r²SCAN predicts that PtSn2 on top of AlSb (001) has an interfacial energy of 0.21 J m⁻².
r²SCAN gives NbO on Ge(111) an interfacial energy of 0.24 J m⁻².
r²SCAN gives ScRh on c-BN(110) an interfacial energy of 3.04 J m⁻².
r²SCAN gives V3Pd on top of diamond (001) an interfacial energy of 3.23 J m⁻².
r²SCAN gives Sc3In on top of Si (001) an interfacial energy of -0.72 J m⁻².
r²SCAN gives Gd3Si5 on top of CdTe (110) an interfacial energy of 0.121 J m⁻².
r²SCAN predicts that ErAs on top of AlP (001) has an interfacial energy of 1.12 J m⁻².
r²SCAN predicts that Ga on top of AlP (001) has an interfacial energy of 0.67 J m⁻².
r²SCAN gives Ti3Pt on top of BAs (001) an interfacial energy of 0.45 J m⁻².
r²SCAN predicts that Ca5Si3 on Ge(001) has an interfacial energy of -0.126 J m⁻².
r²SCAN predicts that Os on Si(001) has an interfacial energy of 1.03 J m⁻².
r²SCAN gives Hf on top of Ge (110) an interfacial energy of -0.953 J m⁻².
r²SCAN gives YNi on top of AlN (000-1) an interfacial energy of 1.32 J m⁻².
r²SCAN gives Ta2Ni on 6H-SiC(0001) an interfacial energy of 1.71 J m⁻².
r²SCAN gives YB12 on top of AlN (000-1) an interfacial energy of 1.95 J m⁻².
r²SCAN gives RhTe on top of 4H-SiC (000-1) an interfacial energy of 0.99 J m⁻².